{"compound": "monoclinic Sr3Ca3CoCu2Al3", "space_group": "Cm", "method": "PET-OMat-S (machine-learned potential)", "volume of the unit cell [Å³]": 742.8, "number of atoms in the cell": 24}
{"compound": "Zr3WMo2N6", "space_group": "P3m1", "method": "DFT (r2SCAN)", "unit cell volume (12 atoms) [Å³]": 134.3}
{"compound": "beta-lead monoxide", "method": "optB86b-vdW", "volume of the conventional unit cell (8 atoms) [Å³]": 156.2}
{"compound": "trigonal CsCrS2O8", "space_group": "P-3", "method": "DFT (r2SCAN)", "volume of the conventional unit cell (12 atoms) [Å³]": 179.0, "volume per atom [Å³]": 14.92}
{"compound": "triclinic lithium metatantalate", "space_group": "P-1", "method": "DFT (r2SCAN)", "unit cell volume (10 atoms) [Å³]": 116.2}
{"compound": "SrCuBi", "space_group": "I41md", "method": "r²SCAN+D3(BJ)", "unit cell volume (12 atoms) [Å³]": 328.5}
{"compound": "ScZnGaSi", "space_group": "Pmmm", "method": "MACE-MPA-0 (machine-learned potential)", "conventional cell volume (Z = 1) [Å³]": 65.42}
{"compound": "SbNbCS", "space_group": "Imm2", "method": "SevenNet-0 (machine-learned potential)", "remark": "doubtful: it relaxed to a cell whose proportions differ from the given one's by over 8%", "volume of the conventional unit cell (Z = 2) [Å³]": 151.4}
{"compound": "Co7O8", "space_group": "P1", "method": "r²SCAN+U", "unit-cell volume [Å³]": 376.2, "number of atoms in the cell": 30}
{"compound": "orthorhombic strontium metaplumbate", "method": "r²SCAN+D4", "unit cell volume (20 atoms) [Å³]": 293.2, "volume per atom [Å³]": 14.66}
{"compound": "Sr2HfZn", "space_group": "P4/nmm", "method": "DFT (r2SCAN)", "volume of the unit cell [Å³]": 2892, "number of atoms in the cell": 80}
{"compound": "tetragonal Ba4LiZn", "space_group": "P4/mmm", "method": "r²SCAN+SOC", "volume of the conventional unit cell [Å³]": 282.4, "number of formula units Z": 1}
{"compound": "Ba2SnSe2S2", "space_group": "P21/m", "method": "hybrid DFT (HSE06)", "unit cell volume [Å³]": 449.1, "number of atoms in the cell": 14, "volume per atom [Å³]": 32.08}
{"compound": "monoclinic Sn4Si7Ge", "space_group": "Cm", "method": "GFN1-xTB (tight binding)", "unit cell volume [Å³]": 607.0, "number of formula units Z": 2}
{"compound": "tetragonal KLiMgSe2", "space_group": "I-4m2", "method": "SCAN0", "unit cell volume (Z = 2) [Å³]": 246.5}
{"compound": "orthorhombic NbMoTiVSi4", "space_group": "Pmm2", "method": "DFT (PBEsol)", "volume of the unit cell (8 atoms) [Å³]": 115.2}
{"compound": "monoclinic C12H11N5O2S", "space_group": "Pc", "method": "r²SCAN+rVV10", "unit cell volume [Å³]": 611.3, "number of formula units Z": 2}
{"compound": "BaPd2In", "space_group": "Pnma", "method": "DFT (r2SCAN)", "volume of the conventional unit cell (Z = 4) [Å³]": 393.4}
{"compound": "MgRuRhSi", "space_group": "F-43m", "method": "SevenNet-0 (machine-learned potential)", "volume of the unit cell [Å³]": 215.8, "number of atoms in the cell": 16}
{"compound": "monoclinic Ag8In2Sb", "space_group": "C2/m", "method": "DFT (r2SCAN)", "unit cell volume [Å³]": 438.6, "number of atoms in the cell": 22}
{"compound": "rhombohedral BaLa2ZrO6", "space_group": "R3", "method": "mBEEF", "unit cell volume (hexagonal axes) [Å³]": 510.5, "number of formula units Z": 3}
{"compound": "rhombohedral indium sesquioxide", "space_group": "R3m", "method": "SCAN+rVV10", "cell volume (hexagonal axes) [Å³]": 200.2, "number of formula units Z": 3, "volume per atom [Å³]": 13.35}
{"compound": "orthorhombic indium(I) oxide", "space_group": "Imma", "method": "DFT (PBEsol)", "unit cell volume [Å³]": 228.0, "number of atoms in the cell": 12}
{"compound": "cubic calcium titanium oxide", "space_group": "Pm-3m", "method": "WC", "conventional cell volume (Z = 1) [Å³]": 57.00}